1. Bi2Mn2Se5 (space group P-3m1): r2SCAN+rVV10 magnetic moment 0.00 μB/formula unit
2. Mg6FeO8 (space group Fm-3m): r2SCAN+U magnetic moment 0.00 μB/formula unit
3. Sr3Ru2O9 (space group P-1): r²SCAN (remark: the magnetic order is undecided) magnetic moment 0.00 μB/formula unit
4. LuAuGe (space group P63mc): GGA-PBEsol magnetic moment 0.00 μB/formula unit
5. LiDySe2 (space group R-3m): PBEsol+D3(BJ)+U (remark: other calculations of this phase find no net moment) magnetic moment 5.00 μB/formula unit
6. Ru2Ir2PtB5 (space group Imm2): r²SCAN magnetic moment 0.00 μB/formula unit
7. Cu5Mn7O16 (space group C2/m): r2SCAN+U magnetic moment 22.00 μB/formula unit
8. FeCo2Ga3 (space group P4/mmm): r²SCAN magnetic moment 0.00 μB/formula unit
9. TiCo2Ni (space group P4/mmm): r²SCAN magnetic moment 1.81 μB/formula unit
10. ZrTi3In2N2 (space group P3m1): r2SCANh magnetic moment 0.26 μB/formula unit
11. InTaO2 (space group Pmm2): r²SCAN magnetic moment 0.00 μB/formula unit
12. Ba7LaCu4(CO4)(AsO4)7 (space group Pm): r2SCAN+U magnetic moment 0.00 μB/formula unit